Simulation summary

Task: estimate the r2SCAN shifted to the HSE06 gap result for Li$_4$Am(BO$_3$)$_2$ (space group P4$_2$/mnm).
Answer: electronic permittivity 10.4, birefringence at long wavelengths 3.085, birefringence at 589 nm 1.320, onset of direct absorption at 1 per μm 0.53 eV and calculated onset above band gap 0.00 eV